Calculated properties

| Crystal | Space group | Case | Functional | Remark | Result |
|---|---|---|---|---|---|
| α-diarsenic tritelluride | C2/m | point defect B(Te) (site 3 of 3), 1 out of 18 | HSE06+D3(BJ) | doubtful: it includes the strain energy of another functional's geometry | substitution energy 3.10 eV |
| lithium strontium orthophosphate | P31c | - | r2SCAN | - | formation energy -2.93 eV/atom |
| TaAuCuZn | F-43m | - | HSE06 | - | lowest optical phonon at the zone centre (negative if imaginary) 121.4 cm⁻¹ |
| Y2NiPtGa4 | Amm2 | - | r2SCAN | - | shear modulus 56.2 GPa; Young's modulus 144 GPa; Poisson ratio 0.28; density 8.30 g/cm³; hydrostatic bulk modulus 105 GPa; universal anisotropy index 0.81 |
| C19H13N3 | P-1 | - | r2SCAN+rVV10 | - | electrons per atom (filled shells, C 2p) 2.9; band centre from the valence band top (filled shells, C 2p) -4.72 eV; electrons per atom (filled shells, H 1s) 0.7; band centre from the valence band top (filled shells, H 1s) -5.80 eV; electrons per atom (filled shells, N 2p) 3.1; band centre from the valence band top (filled shells, N 2p) -4.71 eV |
| Ta14WFe | Cmmm | - | r2SCAN | - | states at Fermi level with spin-orbit coupling 1.04 per eV per atom; cohesive energy with spin-orbit coupling 7.33 eV/atom |
| CaGa2Se2S2 | Cccm | - | r2SCAN | - | electron density of states mass 0.44 m_e; effective density of conduction states at 300 K 7.4e+18 per cm³; distance to the next conduction band 0.69 eV; hole mass 0.73 m_e; hole density of states mass 1.4 m_e; effective density of valence states at 300 K 4e+19 per cm³ |
| alpha-dilithium oxide | - | point defect Na(Li) | r2SCAN with HSE06 band edges | - | zero phonon line (electron capture at charge +1) 5.92 eV; relaxation energy (electron capture at charge +1) 1.04 eV; mean phonon energy (electron capture at charge +1) 74 meV; lower bound on the Huang Rhys factor (electron capture at charge +1) 14.1; classical barrier to nonradiative capture (electron capture at charge +1) 5.72 eV; emission peak if radiative (electron capture at charge +1) 4.88 eV |
| MgCuAs | P4/nmm | calculated at 300 K | r2SCAN | - | frequency below which heat is carried (50%) 43 cm-1; frequency below which heat is carried (90%) 185 cm-1 |
| CaPt3Al5 | Pnma | - | r2SCAN | - | states at the Fermi level 0.32 per eV per atom |
| chromous orthosilicate | Fddd | (010) face, CrO2-terminated, with Si beneath, from the bulk band edges | r2SCAN+U | - | surface ionization energy 6.03 eV |
| ZnMoN2 | P63/mmc | - | HSE06 + SOC | - | undoped conductivity over relaxation time (600 K) 0.00062 ×10¹⁸ per Ω m s; undoped conductivity over relaxation time (900 K) 0.026 ×10¹⁸ per Ω m s |
| Sr2UCdO6 | Fm-3m | - | r2SCAN | without LO-TO splitting | highest zone-center phonon frequency 803 cm-1 |
| Cu2HgGeTe2S2 | C2 | - | the study of doping limits (r2SCAN, against HSE06's band edges) | - | n-type doping limit below the conduction-band bottom 0.263 eV; p-type doping limit above the valence-band top -0.09 eV |
| KCuMnCl6 | C2 | - | r2SCAN+U+rVV10 | - | other spins edge below the valence band top 0.22 eV; other spins edge above the conduction band bottom 0.41 eV |
| GaSe | P-6m2 | at 300 K | r2SCAN+rVV10 | - | median speed (heat carriers along the worst direction) 1.2 km/s; median lifetime (heat carriers along the worst direction) 81 ps |
| Hf(AsO4)F | C2/m | - | r2SCAN | - | shear modulus 58.3 GPa; Young's modulus 152 GPa; Poisson ratio 0.30; density 6.24 g/cm³; hydrostatic bulk modulus 125 GPa; universal anisotropy index 1.5 |
| rubidium iron feldspar (RbFeSi3O8) | - | - | r2SCAN+U | - | distance to the next valence band of its spin 0.08 eV |
| Cs2(NO3)Br | Pnma | - | r2SCAN | - | electronic permittivity by r2SCAN 2.56 |
| PbTiTeO6 | P312 | - | r2SCAN | without LO-TO splitting | highest zone-center phonon frequency 687 cm-1 |
| CaRhBi2 | Cmcm | - | r2SCAN+rVV10 | - | electrons per atom (filled shells, Rh 4d) 8.6; band centre from the Fermi level (filled shells, Rh 4d) -2.39 eV; electrons per atom (filled shells, Bi 6s) 1.8; band centre from the Fermi level (filled shells, Bi 6s) -11.44 eV; electrons per atom (filled shells, Bi 6p) 3.6; band centre from the Fermi level (filled shells, Bi 6p) -3.39 eV |
| Li2MgHfS4 | I-4m2 | - | HSE06 | - | theoretical band gap 1.74 eV |
| Sc2Zn3In3 | Pmmm | - | r2SCAN | - | bulk modulus 77 GPa |
| CsZnO | Immm | - | HSE06 | - | theoretical least direct gap 1.85 eV; theoretical band gap with spin-orbit coupling 1.85 eV |